DFT results

Q: What does Meep, on r2SCAN give for monoclinic ZrCo3Si2 (C2/m) (gap: HSE06, wavelength: 193, period: 100, width: 30, height: 150)?
A: The wire-grid extinction ratio at 193 nm is 23.6 dB and the wire-grid transmittance at 193 nm is 29 %.